compound  space group  case  functional  result
D019 trititanium aluminide  -  temp. 600 K  r2SCAN meta-GGA  cubic forces at classical thermal displacements percent of harmonic 17; four phonon percent of heat carrying phonons scattering 8; tunnelling percent of conductivity 4
CaMg2S3  P-3m1  at 600 K  r2SCAN meta-GGA  cubic forces at classical thermal displacements percent of harmonic 26; four phonon percent of heat carrying phonons scattering 25; tunnelling percent of conductivity 13
pyrite-type RuS2  Pa-3  at 300 K  r2SCAN meta-GGA  cubic forces at classical thermal displacements percent of harmonic 9; four phonon percent of heat carrying phonons scattering 2; tunnelling percent of conductivity 1
Ag1 Ga1 Se4 Si1  I-4  temp. 600 K  r2SCAN+rVV10  cubic forces at classical thermal displacements percent of harmonic 26; four phonon percent of heat carrying phonons scattering 23; tunnelling percent of conductivity 11
K4 Sb1 Se8 Y3  R-3m  temp. 600 K  r2SCAN+rVV10  cubic forces at classical thermal displacements percent of harmonic 27; four phonon percent of heat carrying phonons scattering 17
Be1 Cd1 Se2  Pmc21  temp. 300 K  r2SCAN meta-GGA  cubic forces at classical thermal displacements percent of harmonic 20; four phonon percent of heat carrying phonons scattering 11; tunnelling percent of conductivity 1
La2CoMnO6  P21/c  at 600 K  r2SCAN+U  cubic forces at classical thermal displacements percent of harmonic 20; four phonon percent of heat carrying phonons scattering 10; tunnelling percent of conductivity 26
Ba3 C3 Ir1 N3  P63/m  temp. 300 K  r2SCAN meta-GGA  cubic forces at classical thermal displacements percent of harmonic 18
Au2 La1 O16 S4  C2/m  temp. 300 K  r2SCAN meta-GGA  cubic forces at classical thermal displacements percent of harmonic 13; four phonon percent of heat carrying phonons scattering 18; tunnelling percent of conductivity 13
Bi1 Mg3 Sb1  P3m1  temp. 300 K  r2SCAN+rVV10  cubic forces at classical thermal displacements percent of harmonic 24; four phonon percent of heat carrying phonons scattering 17; tunnelling percent of conductivity 10
Mo1 S4 Se4 W3  P3m1  temp. 600 K  r2SCAN+rVV10  cubic forces at classical thermal displacements percent of harmonic 17; four phonon percent of heat carrying phonons scattering 7; tunnelling percent of conductivity 0.00
WSeS  P-6m2  at 600 K  r2SCAN+rVV10  cubic forces at classical thermal displacements percent of harmonic 17; four phonon percent of heat carrying phonons scattering 9; tunnelling percent of conductivity 0.00
BaSnTeO6  P312  at 300 K  r2SCAN meta-GGA  cubic forces at classical thermal displacements percent of harmonic 14; four phonon percent of heat carrying phonons scattering 7; tunnelling percent of conductivity 2
MgGeN2  I-42d  at 600 K  r2SCAN meta-GGA  cubic forces at classical thermal displacements percent of harmonic 20; four phonon percent of heat carrying phonons scattering 4; tunnelling percent of conductivity 1
rhombohedral gallium fluoride  -  temp. 300 K  r2SCAN meta-GGA  cubic forces at classical thermal displacements percent of harmonic 17; four phonon percent of heat carrying phonons scattering 7; tunnelling percent of conductivity 4
SrBiF7  P21/m  at 300 K  r2SCAN meta-GGA  cubic forces at classical thermal displacements percent of harmonic 17; four phonon percent of heat carrying phonons scattering 24; tunnelling percent of conductivity 40
SrFe3(P2O7)2  P21/c  at 300 K  r2SCAN+U  cubic forces at classical thermal displacements percent of harmonic 13; four phonon percent of heat carrying phonons scattering 6; tunnelling percent of conductivity 15
ordered Cd0.5Zn0.5Se  R3m  temp. 300 K  r2SCAN+rVV10  cubic forces at classical thermal displacements percent of harmonic 23; four phonon percent of heat carrying phonons scattering 22; tunnelling percent of conductivity 1
K1 O7 Sb1 Zn4  P63mc  temp. 300 K  r2SCAN meta-GGA  cubic forces at classical thermal displacements percent of harmonic 18; four phonon percent of heat carrying phonons scattering 19; tunnelling percent of conductivity 8
Ge1 Pt1 Te1  P213  temp. 600 K  r2SCAN meta-GGA  cubic forces at classical thermal displacements percent of harmonic 20; four phonon percent of heat carrying phonons scattering 5; tunnelling percent of conductivity 1
L12 NbRu3  Pm-3m  at 300 K  r2SCAN meta-GGA  cubic forces at classical thermal displacements percent of harmonic 16; four phonon percent of heat carrying phonons scattering 19; tunnelling percent of conductivity 1
PtP2O6F2  P-3  at 300 K  r2SCAN+rVV10  cubic forces at classical thermal displacements percent of harmonic 13; four phonon percent of heat carrying phonons scattering 17; tunnelling percent of conductivity 3
Ni1 O6 Pt2  P-31m  temp. 600 K  r2SCAN+U  cubic forces at classical thermal displacements percent of harmonic 18; four phonon percent of heat carrying phonons scattering 11; tunnelling percent of conductivity 3
TiTa3O6  R-3  at 300 K  r2SCAN+U  cubic forces at classical thermal displacements percent of harmonic 13; four phonon percent of heat carrying phonons scattering 2; tunnelling percent of conductivity 2
wurtzite-derived Zn3WN4  -  temp. 600 K  r2SCAN meta-GGA  cubic forces at classical thermal displacements percent of harmonic 22; four phonon percent of heat carrying phonons scattering 17; tunnelling percent of conductivity 2
Mn2 S4 V1  P-1  temp. 300 K  r2SCAN meta-GGA  cubic forces at classical thermal displacements percent of harmonic 19; four phonon percent of heat carrying phonons scattering 9; tunnelling percent of conductivity 2
Ag1 La1 O1 Te1  P4/nmm  temp. 300 K  r2SCAN meta-GGA  cubic forces at classical thermal displacements percent of harmonic 18; four phonon percent of heat carrying phonons scattering 13; tunnelling percent of conductivity 10
Ca1 S3 Sr2  P-3m1  temp. 600 K  r2SCAN+rVV10  cubic forces at classical thermal displacements percent of harmonic 24; four phonon percent of heat carrying phonons scattering 13; tunnelling percent of conductivity 4
LiTbO2  Pnma  at 300 K  r2SCAN meta-GGA  cubic forces at classical thermal displacements percent of harmonic 18; four phonon percent of heat carrying phonons scattering 9; tunnelling percent of conductivity 7
Ag2 Mg1 S4 Sn1  I-4  temp. 300 K  r2SCAN meta-GGA  cubic forces at classical thermal displacements percent of harmonic 23; four phonon percent of heat carrying phonons scattering 34; tunnelling percent of conductivity 16
CoSn(BO3)2  R-3  at 600 K  r2SCAN+U  cubic forces at classical thermal displacements percent of harmonic 18; four phonon percent of heat carrying phonons scattering 8; tunnelling percent of conductivity 5
SrMoN3  P1  at 600 K  r2SCAN meta-GGA  cubic forces at classical thermal displacements percent of harmonic 21; four phonon percent of heat carrying phonons scattering 14; tunnelling percent of conductivity 12